First-principles data

Crystal	Symmetry	System	Functional	Result
XeF2	#139	+1.5% uniaxial strain along [001], other dimensions held	HSE06+BSE	binding energy of the lowest direct exciton 3.550 eV; energy of the lowest bright exciton 2.705 eV
BiK2CsF6	#146	-	HSE06+BSE	binding energy of the lowest direct exciton 2.010 eV; energy of the lowest bright exciton 4.356 eV; refractive index at 589 nm with excitons 1.633